First-principles data

With HSE06, we obtain for SrCdW₂O₈ (strontium cadmium tungsten oxide) [I4̄] a unit cell volume of 330.3 Å³ and a number of formula units Z of 2. Calculations on WFe2Al [Fm-3m] with MACE-MPA-0 (machine-learned potential) (remark: not the ground state) yield a cell volume V of 198.7 Å³ and a number of atoms in the cell of 16. Calculations on the Ru-Pd-Ga compound RuPdGa₂ [P4/mmm] with PBEsol yield a unit cell volume of 55.13 Å³ and a number of atoms in the cell of 4. Calculations on HfNb₂N₃ (hafnium niobium nitride) [C2/m] with SevenNet-l3i5 (machine-learned potential) yield a cell volume (24 atoms) of 271.0 Å³. Calculations on Cs₃TlF₆ (cesium thallium fluoride) [R3̄] with r2SCAN yield a conventional cell volume (hexagonal axes) of 707.7 Å³ and a number of atoms in the cell of 30. Calculations on ZnBe₃Te₄ (zinc beryllium telluride) [P4̄3m] with HSE06 yield a conventional cell volume of 191.6 Å³ and a number of formula units Z of 1. With PBEsol, we obtain for In₂AlAs₃ (indium aluminum arsenide) [Cmc2₁] a volume of the conventional unit cell (Z = 4) of 628.4 Å³. Calculations on PtV₂O₆ (platinum vanadium oxide) [C2/c] with r²SCAN+U yield a unit cell volume of 496.4 Å³ and a number of formula units Z of 4. With GFN1-xTB (tight binding), we obtain for ZrS₃ (zirconium sulfide) [P2₁/m] (remark: doubtful: it relaxed to a cell whose proportions differ from the given one's by over 8%) a unit cell volume of 151.5 Å³ and a number of formula units Z of 2. With MACE-MPA-0 (machine-learned potential), we obtain for As₂MgSi [R3̄m] a conventional cell volume (hexagonal axes) of 225.4 Å³ and a number of formula units Z of 3. Calculations on the Au-Zn compound AuZn₅ [P6̄2m] with r2SCAN yield a volume of the unit cell of 87.03 Å³ and a number of formula units Z of 1. Calculations on C₄GeSn₅ [Imm2] with r2SCAN yield a cell volume (20 atoms) of 362.0 Å³ and a volume per atom of 18.10 Å³. With r²SCAN+D3(BJ), we obtain for BSe [Fmm2] a volume of the unit cell of 262.5 Å³ and a number of atoms in the cell of 16. With r2SCAN, we obtain for the Nb-V-Ru compound Nb₃V₂Ru [Cmmm] a cell volume of 188.3 Å³ and a number of atoms in the cell of 12. With LDA, we obtain for Ti [Fm-3m] a volume of the conventional unit cell of 64.18 Å³ and a number of atoms in the cell of 4. With PBEsol, we obtain for VCrIr10 [Imm2] a volume of the unit cell of 329.5 Å³ and a number of formula units Z of 2. Calculations on Ag2CdGeTe2Se2 [C2] with r2SCAN yield a cell volume of 466.7 Å³ and a number of formula units Z of 2. With PBEsol+D3, we obtain for GaH₂N [R3m] a unit cell volume (hexagonal axes, Z = 3) of 117.0 Å³ and a volume per atom of 9.749 Å³. With PET-MAD-S 1.6 (machine-learned potential), we obtain for In₃KSb₂Te₂ [P4̄m2] a unit cell volume of 316.0 Å³ and a number of formula units Z of 1. Calculations on SeTe₄Zn₅ [Imm2] with PBEsol+D3(BJ) yield a cell volume V of 535.2 Å³, a number of formula units Z of 2 and a volume per atom of 26.76 Å³. With r2SCAN, we obtain for NaO₈Se₂Tl [C2/m] a volume of the conventional unit cell of 353.0 Å³, a number of formula units Z of 2 and a volume per atom of 14.71 Å³. With PBEsol, we obtain for Na2H4InO4Cl [P4/nmm] a unit cell volume of 315.1 Å³ and a number of formula units Z of 2. With r2SCAN, we obtain for Al₄GaN₂P₃ [I4̄m2] a unit cell volume of 315.2 Å³ and a number of atoms in the cell of 20. Calculations on BaAu₂Si (barium gold silicide) [P6₃/mmc] with MACE-MPA-0 (machine-learned potential) yield a unit cell volume (8 atoms) of 203.0 Å³. With r2SCAN, we obtain for Sr2CAs2ClBr [Cm] a unit cell volume (Z = 2) of 415.9 Å³. With MACE-MPA-0 (machine-learned potential), we obtain for GaSbO4 [P2/c] a cell volume V of 132.0 Å³ and a number of formula units Z of 2. With r2SCAN, we obtain for BaP (barium phosphide) [P6̄2m] a volume of the conventional unit cell (12 atoms) of 402.8 Å³. Calculations on VGe₂ (vanadium germanide) [P6₂22] with MS2 yield a volume of the unit cell of 128.8 Å³, a number of formula units Z of 3 and a volume per atom of 14.31 Å³. Calculations on the Ni-Cu-Al compound NiCu₂Al₃ [P3̄m1] with PBEsol yield a volume of the unit cell (6 atoms) of 74.50 Å³ and a volume per atom of 12.42 Å³. With r2SCAN, we obtain for Ti2N [P4/nmm] a unit cell volume of 73.14 Å³ and a number of formula units Z of 2. Calculations on CdRhF₆ (cadmium rhodium fluoride) [P3̄1c] with PBEsol yield a cell volume V of 217.1 Å³ and a number of atoms in the cell of 16. With PET-OMat-S+D3(BJ) (machine-learned potential), we obtain for cotunnite-type CaH₂ a cell volume V of 136.1 Å³, a number of atoms in the cell of 12 and a volume per atom of 11.34 Å³.